When vacancy-assisted diffusion of substitutional phosphorus on nitrogen sites in β-N4Si3 (q = +1) is calculated with RPA+ on r2SCAN's orbitals (remark: At the highest saddle the closed shell isn't the lowest electronic state; this method missed its lab check), the migration barrier along [0 0 1] is 4.91 eV.